First-principles data

lanthanum cerium bromide LaCeBr<sub>6</sub> (P-6) | PET-OMat-S (machine-learned potential) | unit cell volume: 256.3 Å³ | number of formula units Z: 1
FNNb (Imma) | r2SCAN | unit cell volume (12 atoms): 166.2 Å³